compound; space group; system; theory; remark; result
Hf6RhBi2; P-62m; -; DFT-r2SCAN; -; "unscreened intraband plasma energy 3.43 eV; minimum Drude plasma frequency over polarization directions 1.83 eV; lowest volume plasmon energy Ep 16.80 eV; solar absorptivity of the opaque material 45 %; fraction of daylight transmitted by a 10-nm-thick film 23 %; width of the hyperbolic frequency range 0.00 eV"
hexagonal Ti5Ge3; P63/mcm, #193; neutral point defect V_Ge, Ge-rich; DFT-r2SCAN; -; formation energy before geometry optimization 4.15 eV
orthorhombic ordered Zn0.2Hg0.8S0.2Te0.8; Imm2, #44; -; DFT-PBEsol; -; atomic volume 31.1 Å³/atom
cubic Ru7Yb4Sb6; Im-3m, #229; -; DFT-r2SCAN; -; "elastic tensor component C11 250 GPa; elastic tensor component C12 78.3 GPa; elastic tensor component C44 79.8 GPa"
monoclinic YbKGeSe4; P21, #4; -; r²SCAN+rVV10; -; density of states at the Fermi level with spin-orbit coupling 0.46 per eV per atom
monoclinic FrMnSe2O8; C2/m, #12; -; r²SCAN+U shifted to the HSE06 gap; -; "principal refractive index at 589 nm (16° from a) 1.71; nb(589 nm) 1.81; RI at 589 nm (12° from the c axis) 1.82"
Mg3Cd3Se4Te2; P3m1; neutral Mg-on-Se antisite (site 2 of 4), 48-atom cell; DFT-HSE06; doubtful; "theoretical largest gap near EF 0.995 eV; net spin magnetization integrated over the cell 0.499 Bohr magnetons; maximum site-projected spin moment 0.054 Bohr magnetons"
triclinic C13H16N2O6; P-1, #2; -; r²SCAN+rVV10; -; "mean net atomic charge of C from Bader analysis 0.49 e; mean net atomic charge of H from Bader analysis 0.05 e; mean net atomic charge of O from Bader analysis -1.01 e; mean net atomic charge of N from Bader analysis -0.57 e"
monoclinic Al2TeSCl2; Cm, #8; -; r²SCAN+rVV10; -; "conduction-band density-of-states effective mass 0.96 m_e; conduction band effective density of states Nc at 300 K 2.4e+19 cm⁻³; ΔE to next CB 1.06 eV; hole effective mass mh* 0.53 m_e; hole DOS effective mass 2.6 m_e; hole effective density of states (Nv) at 300 K 1e+20 cm⁻³"
tetragonal PmRbTe4; P4/nbm, #125; -; r²SCAN+rVV10; 4f levels left out; theoretical band gap 0.42 eV
HfSSe; P63mc; -; r²SCAN+D3(BJ); -; frequency of the lowest Γ-point optical mode (negative values denote imaginary frequencies) 17.81 cm^-1
rhombohedral FeAlB2O6; R-3, #148; -; r²SCAN+U; -; "avg. on-site spring constant k of Fe 240 N/m; avg. on-site spring constant k of Al 285 N/m; avg. on-site spring constant k of B 623 N/m; avg. on-site spring constant k of O 365 N/m"